Computed values

| Crystal | Case | Theory | Remark | Result |
|---|---|---|---|---|
| Pt in place of Ni at the interface of NiGe(010) on Ge(001) | 0.78×10¹⁴ per cm² | DFT-r2SCAN | an idealized interface; this method failed its lab check | energy of segregation to the interface from within NiGe -0.32 eV |
| F_i at the TiGe2(010)/Ge(001) interface | 1.24×10¹⁴ cm⁻² | DFT-HSE06 | another sort of site lies lower; the contact is strongly strained; an idealized interface; the same calculation in r2SCAN failed its lab check | energy of segregation from the germanium interior to the interface -1.61 eV; energy of segregation to the interface from within TiGe2 -1.59 eV; partition energy ΔE_part (TiGe2 − Ge) -0.02 eV |